First-principles data

* orthorhombic ZnAuSrBa (space group Amm2): r2SCAN states at the Fermi level 0.71 per eV per atom
* cubic AlNiCoZr (space group F-43m): r2SCAN states at the Fermi level 0.18 per eV per atom
* monoclinic Ag3PdCa6 (space group P21/m): r2SCAN states at the Fermi level 0.59 per eV per atom
* trigonal IrCaSrO6 (space group P-31c): r2SCAN states at the Fermi level 0.52 per eV per atom
* hexagonal Ni7Sc (space group P-6m2): r2SCAN states at the Fermi level 1.31 per eV per atom
* cubic Al4Cu4La3 (space group I-43m): r2SCAN states at the Fermi level 0.58 per eV per atom
* monoclinic RhTa2Se6 (space group C2/m): r2SCAN+rVV10 states at the Fermi level 0.27 per eV per atom
* orthorhombic RhCo5Sc6 (space group Cmmm): r2SCAN states at the Fermi level 0.27 per eV per atom
* C15b Ni4MgGd: r2SCAN states at the Fermi level 0.51 per eV per atom
* rhombohedral Ni3CuCs2F12 (space group R-3m): r2SCAN+U states at the Fermi level 0.027 per eV per atom
* tetragonal IrRuY2 (space group P4/mmm): r2SCAN states at the Fermi level 0.44 per eV per atom
* Ba2RhPtGe (space group P4/nmm): r2SCAN states at the Fermi level 0.36 per eV per atom
* orthorhombic InAg3Sc (space group Cmcm): r2SCAN states at the Fermi level 0.27 per eV per atom
* tetragonal Sn4Pd3RhLa2 (space group P-4m2): r2SCAN states at the Fermi level 0.60 per eV per atom
* orthorhombic GaMn2Sc6 (space group Immm): r2SCAN states at the Fermi level 0.87 per eV per atom
* orthorhombic ZnTi2 (space group Cmcm): r2SCAN states at the Fermi level 0.77 per eV per atom
* Cu4Zn (space group C2/m): r2SCAN states at the Fermi level 0.28 per eV per atom
* orthorhombic Zn6AuIr5 (space group Immm): r2SCAN states at the Fermi level 0.34 per eV per atom
* Sc7In3N2 (space group Cmmm): r2SCAN states at the Fermi level 0.47 per eV per atom
* monoclinic Mn3AgI8 (space group C2/m): r2SCAN+U+rVV10 states at the Fermi level 0.36 per eV per atom
* tetragonal ZnPt2Pd (space group P4/mmm): r2SCAN states at the Fermi level 0.65 per eV per atom
* tetragonal GaIrFe4 (space group P4/mmm): r2SCAN states at the Fermi level 0.46 per eV per atom
* rhombohedral Ni9La2Ca (space group R-3m): r2SCAN states at the Fermi level 0.56 per eV per atom
* orthorhombic WVAsP (space group Pmn21): r2SCAN states at the Fermi level 0.43 per eV per atom
* monoclinic OsGe2 (space group C2/m): r2SCAN states at the Fermi level 0.091 per eV per atom
* La6FeGa2 (space group P-62m): r2SCAN states at the Fermi level 0.68 per eV per atom
* tetragonal Ga3Ir4MnY2 (space group P-4m2): r2SCAN states at the Fermi level 0.36 per eV per atom
* FeRu4Ga3 (space group P4/mmm): r2SCAN states at the Fermi level 0.82 per eV per atom
* tetragonal RuMgGe4 (space group I4/mcm): r2SCAN states at the Fermi level 0.13 per eV per atom
* tetragonal CoMnZrHf (space group P4mm): r2SCAN states at the Fermi level 0.73 per eV per atom
* rhombohedral Hf4CaSe8 (space group R-3m): r2SCAN+rVV10 states at the Fermi level 0.31 per eV per atom
* TiCrAs2 (space group P-3m1): r2SCAN states at the Fermi level 0.36 per eV per atom